## Sc₂Pd₃In₅ [Cmc2₁, no. 36]
r2SCAN meta-GGA results
cell volume V (Z = 4): 815.6 Å³
volume per atom: 20.39 Å³

## BaSrZnGe [R3m]
r2SCAN meta-GGA results
conventional cell volume (hexagonal axes, Z = 3): 427.6 Å³

## Cd₂Hg₅S₇ [R3m, no. 160]
PET-MAD-S 1.6 (machine-learned potential) results
unit cell volume (hexagonal axes, Z = 3): 1089 Å³

## Nb3WTi2C6 [C2/m]
SevenNet-0 (machine-learned potential) results
unit cell volume (Z = 2): 260.6 Å³